Simulation summary

## Sr3Al2(SeO3)6 in R-3c
r2SCAN shifted to the HSE06 gap results
direct absorption edge (α = 1 μm⁻¹): 5.62 eV
calculated excess of the optical onset over the energy gap: 0.24 eV
direct absorption edge (α = 10 μm⁻¹): 5.88 eV
direct absorption coefficient at 589 nm: 0.00 per μm
theoretical maximum power conversion efficiency of a 0.5 μm thick solar cell from direct absorption: 0.0 %

## alpha-SrTa2O6
HSE06+D3 results
calculated electronic band gap: 5.0 eV
expt.: band gap 4.4 eV (orthorhombic)

## LuAgOS in Cmme
HSE06 results
formation enthalpy: -2.0 eV/atom

## AsS5F in P1
HSE06 results
high-frequency dielectric constant: 4.94
refractive index (RI): 2.22
birefringence Δn: 0.489
below-bandgap Fresnel reflectance: 0.144
electronic contribution to the polarizability: 21.6 Å³ per formula unit

## Sr2SnS4 in Pnma
r2SCAN+rVV10 results
C11: 41.1 GPa
C12: 31.8 GPa
C13: 28.2 GPa
C22: 55.9 GPa
C23: 32.1 GPa
C33: 71.1 GPa

## Na2LiRhH6 in Fm-3m, (110) surface, 5.1 Å film
HSEsol results
surface electron affinity χ: 1.7 eV

## HgReF6 in P-1
HSE06 results
magnitude of the largest Re magnetic moment within atomic spheres: 0.85 μ_B
magnitude of the largest Hg magnetic moment within atomic spheres: 0.35 μ_B

## Zr3Au3Cu2 in P-62m
r2SCAN results
lowest zone-center optical phonon frequency (negative if imaginary): 73.32 1/cm

## Cu3MgFe2O8 in R-3m
r2SCAN results
formation enthalpy: -1.4 eV/atom

## Ni2GeSi in P2_1/m, +2% biaxial strain in (001), no Poisson relaxation
r2SCAN results
DOS near EF (about ±0.2 eV): 0.266 states/eV per atom
E_strain: 11.60 meV atom⁻¹
mean in-plane stress (negative in compression): 7.152 GPa

## Ba2SrBi2 in Cmc2_1, 600 K
r2SCAN+rVV10 results
phonon frequency below which 50% of the heat is carried: 19 1/cm
phonon frequency below which 90% of the heat is carried: 54 1/cm

## LiCaLaWO6(110) slab in P2_1
r2SCAN results
surface energy σ: 0.9 J/m²

## Ba2ScMg2Bi4 in C2/m
r2SCAN+rVV10 results
imaginary dielectric function ε2 (interband only) at 3 eV: 14
imaginary dielectric function ε2 (interband only) at 5 eV: 7.9

## Cs3TlBr6 in P2_1/c
r2SCAN+rVV10 results
E_above_hull: 44 meV atom⁻¹
E_coh: 2.84 eV/atom
density: 4.34 g/cm3
formation energy with SOC: -1.470 eV/atom

## HfZr2Se3Te3 in Cm, ultrathin sheet, 2 monolayers
optB86b-vdW results
DOS near EF (about ±0.2 eV): 0.215 states/eV per atom

## Ba2MnTeO6 in Fm-3m
HSEsol results
remark: not the ground state
net magnetic moment μ: 0.5 μB per atom

## CaNb2O3(PO4)2(100) slab in C2/c, half a layer of CaO termination above O, from the bulk band edges
r2SCAN results
surface electron affinity χ: 3.4 eV

## CaAu4P2 in Cmmm
PBEsol results
DOS near EF (about ±0.2 eV): 0.223 states/eV per atom

## monoclinic AlNbO4, oxygen-site chlorine, Wyckoff 4i, at 0.14 0 0.03 in direct coordinates
r2SCAN with HSE06 band edges results
(+1/0) charge transition level above the VBM: 4.03 eV

## BiGaO2S in P4mm, electrons as charge carriers
r2SCAN with spin–orbit coupling results
maximum power factor divided by relaxation time at 300 K with a Seebeck coefficient magnitude of at least 100 μV/K: 2.4 ×10¹⁰ W/(m K² s)
maximum power factor divided by relaxation time at 600 K with a Seebeck coefficient magnitude of at least 100 μV/K: 6.6 ×10¹⁰ W/(m K² s)
maximum power factor divided by relaxation time at 900 K with a Seebeck coefficient magnitude of at least 100 μV/K: 14 ×10¹⁰ W/(m K² s)

## SrSnSiS4 in P2_1/m
r2SCAN results
electron band mass: 0.93 m0

## MgMnIr2 in P4/mmm
r2SCAN results
n(Mn 3d) per atom summed over filled states: 5.5
barycentre of the filled part of the Mn 3d band referenced to the Fermi energy: -2.88 eV
n(Ir 5d) per atom summed over filled states: 8.3
barycentre of the filled part of the Ir 5d band referenced to the Fermi energy: -2.77 eV

## Sc3Ru3SiSb2 in P-62m
r2SCAN results
closest Ru–Si contact distance: 2.47 angstrom
closest Sc–Si contact distance: 2.70 angstrom
closest Ru–Sb contact distance: 2.76 angstrom

## V3Cr3Ga2 in Pmm2
r2SCAN results
shortest V–V distance: 2.30 angstrom
closest V–Cr contact distance: 2.36 angstrom
shortest Cr–Cr distance: 2.38 angstrom
closest Cr–Ga contact distance: 2.63 angstrom

## La2CoRuAl6 in Fm-3m
r2SCAN results
saturation magnetic polarisation Js: 0.021 T
spin polarization at the Fermi level: 19 %

## Sr2LaNbO6 in P2_1/c
r2SCAN results
La quadrupolar coupling magnitude: 27.1 MHz
position of the highest-frequency peak in the lanthanum NQR spectrum: 5.57 MHz
Nb-site Vzz: 2.14 ×10²¹ V/m²
asymmetry parameter of the electric field gradient at Nb: 0.78
Nb quadrupolar coupling magnitude: 16.5 MHz
position of the highest-frequency peak in the niobium NQR spectrum: 2.61 MHz

## RuPtGa2 in P4/mmm
r2SCAN+rVV10 results
DOS near EF (about ±0.2 eV): 0.250 states/eV per atom
Fermi velocity averaged over the Fermi surface: 6.084 10⁵ m/s

## Cu2Au4Zn3 in C2/m
r2SCAN results
bare plasma frequency ωpl: 7.61 eV
r.m.s. Fermi speed: 11.0 ×10⁵ m/s
product of resistivity and mean free path: 9.97 ×10⁻¹⁶ Ω m²
minimum plasma energy ħω_p: 6.89 eV
maximum plasma energy ħω_p: 8.46 eV
ρλ along the most favorable axis: 8.19 ×10⁻¹⁶ Ω m²

## YbCdSn in P-62m
r2SCAN with spin–orbit coupling results
remark: The undoped crystal's own electrons and holes change the coefficient by 10 μV/K or more up to 10²¹ per cm³ at 300 K, up to 10²¹ at 600 K and up to 10²¹ at 900 K, and the second set's often at heavier doping and lower temperature too. Those values, of which some even have their sign reversed, hang on the overlap, and on giving electrons and holes the same relaxation time. r2SCAN can close a real gap
undoped a-axis Seebeck coefficient at 300 K: -155 μV/K
undoped a-axis Seebeck coefficient at 600 K: -128 μV/K
undoped a-axis Seebeck coefficient at 900 K: -100 μV/K
intrinsic Scc(300 K): -130 μV/K
intrinsic Scc(600 K): -125 μV/K
intrinsic Scc(900 K): -100 μV/K

## MgCdSSe in P3m1, -1.5% biaxial strain in (0001), no Poisson relaxation
PBEsol results
E_strain: 4.911 meV atom⁻¹
mean in-plane stress (negative in compression): -1.955 GPa

## ThCoSn in P-62m
r2SCAN results
CIELAB lightness L*: 78
a*: 1
b*: -2
colour coordinate C* (CIELAB): 2

## Ru2Co3Ni5 in P3m1
HSE06 results
DOS near EF (about ±0.4 eV): 0.517 states/eV per atom
spin polarization near the Fermi level: -38.80 %
maximum spin magnetic moment on a single atom: 2.184 μ_B